First-principles data

Task: estimate the phonons alone in r²SCAN, at 300 K result for NaAlSn (P4/nmm).
Answer: mean free path of electrons at 300 K in r2SCAN 4.9 nm

Q: What does phonons alone in r²SCAN, at 300 K give for H3 Li2 Pt2 (Pmmm)?
A: The mean free path of electrons at 300 K in r2SCAN is 29.5 nm.

Task: estimate the phonons alone in r²SCAN, at 300 K result for YCuZn (Imm2).
Answer: mean free path of electrons at 300 K in r2SCAN 3.9 nm

Q: What does phonons alone in r²SCAN, at 300 K give for Pb1 Pd2 Rb2 Sn1 (Pm)?
A: The mean free path of electrons at 300 K in r2SCAN is 6.6 nm.

Task: estimate the phonons alone in r²SCAN, at 300 K result for La1 Mg2 Sb2 (P3̄m1).
Answer: mean free path of electrons at 300 K in r2SCAN 4.2 nm

Q: What does phonons alone in r²SCAN, at 300 K give for Al1 Li2 Pt1 (F4̄3m)?
A: The mean free path of electrons at 300 K in r2SCAN is 12.9 nm.

Task: estimate the phonons alone in r²SCAN, at 300 K result for Hf2ZrHgB4 (P-6m2).
Answer: mean free path of electrons at 300 K in r2SCAN 19.7 nm

Q: What does phonons alone in r²SCAN, at 300 K give for Al1 Br3 La3 (Pm3̄m)?
A: The mean free path of electrons at 300 K in r2SCAN is 15.9 nm.

Q: What does phonons alone in r²SCAN, at 300 K give for CaSiH (R-3m)?
A: The mean free path of electrons at 300 K in r2SCAN is 7.6 nm.

Task: estimate the phonons alone in r²SCAN, at 300 K result for LaCuIn (P-62m).
Answer: mean free path of electrons at 300 K in r2SCAN 4.2 nm

Task: estimate the phonons alone in r²SCAN, at 300 K result for In1 P3 (R3̄m).
Answer: mean free path of electrons at 300 K in r2SCAN 13.9 nm

Q: What does phonons alone in r²SCAN, at 300 K give for ordered Mg₀.₅Cd₀.₅Pt (P4/mmm)?
A: The mean free path of electrons at 300 K in r2SCAN is 32.9 nm.

Q: What does phonons alone in r²SCAN, at 300 K give for Ti3N2H2 (R-3m)?
A: The mean free path of electrons at 300 K in r2SCAN is 6.8 nm.

Q: What does phonons alone in r²SCAN, at 300 K give for As1 Mg1 Pd1 (F4̄3m)?
A: The mean free path of electrons at 300 K in r2SCAN is 4.7 nm.

Q: What does phonons alone in r²SCAN, at 300 K give for Cu1 Sb1 Sr1 (P6̄m2)?
A: The mean free path of electrons at 300 K in r2SCAN is 12.1 nm.

Q: What does phonons alone in r²SCAN, at 300 K give for Ca1 Pd5 (P6/mmm)?
A: The mean free path of electrons at 300 K in r2SCAN is 6.1 nm.